Computed values

Zr6IrSb2 in P-62m by r²SCAN -> calculated band gap with SOC 0.00 eV
Ca3Mn2AmO8 in P4mm by r2SCAN+U -> calculated band gap with SOC 0.00 eV
LiSn2SbTe4 in P2/m by HSE06 -> calculated band gap with SOC 0.00 eV
NiAuAs4 in P2_1/c by HSE06 -> calculated band gap with SOC 0.00 eV
Ag3CuSb3Se8 in R-3m by r²SCAN -> calculated band gap with SOC 0.00 eV
Ga12TeS11 in P31m by HSE06+D3 -> calculated band gap with SOC 2.07 eV, D_calc 4.22 g/cm3, energy relative to competing phases 13 meV per atom
BaPt2Bi2 in I4/mmm by HSE06 -> calculated band gap with SOC 0.00 eV
Ba5Nb3.5Ta0.5O15 in P-3m1, chemically disordered alloy by HSE06 -> calculated band gap with SOC 4.15 eV, calculated minimum direct band gap 4.20 eV, calculated band-gap bowing 0.25 eV, SOC-corrected bandgap bowing parameter 0.17 eV
Ag16BiAl7B8Se32 in P-4 by r2SCANh -> calculated band gap with SOC 1.70 eV, D_calc 5.55 g/cm3, energy relative to competing phases 46 meV per atom
Nb4Mo3Ir in Pmmm by r²SCAN -> calculated band gap with SOC 0.00 eV
FePt14Ga in Amm2 by r²SCAN -> calculated band gap with SOC 0.00 eV
BaAu6Al2Sn2 in P-1 by r²SCAN -> calculated band gap with SOC 0.00 eV
Pd5PtCu4 in P4/mmm by r²SCAN -> calculated band gap with SOC 0.00 eV
VIr3Al2 in P4/mmm by r²SCAN -> calculated band gap with SOC 0.00 eV
Ti15Sn4WO40 in P1 by r2SCANh -> calculated band gap with SOC 0.96 eV, D_calc 5.20 g/cm3, energy relative to competing phases 38 meV per atom
CaIr4Bi12 in Im-3 by r2SCAN+rVV10 -> calculated band gap with SOC 0.00 eV